With r2SCAN+U, we obtain for VCrO₄-III a unit cell volume (24 atoms) of 276.2 Å³ and a volume per atom of 11.51 Å³.

With DFT (PBEsol), we obtain for PtV₃N (Pm-3m, No. 221) a unit cell volume (5 atoms) of 58.85 Å³ and a volume per atom of 11.77 Å³.

Calculations on Ta₂MnS₄ (P-3m1, No. 164) with r2SCAN+rVV10 yield a unit cell volume (7 atoms) of 120.0 Å³ and a volume per atom of 17.14 Å³.

With r2SCAN+rVV10, we obtain for Al₃NiRhPt (I4/mmm, No. 139) a conventional cell volume (Z = 4) of 312.4 Å³ and a volume per atom of 13.02 Å³.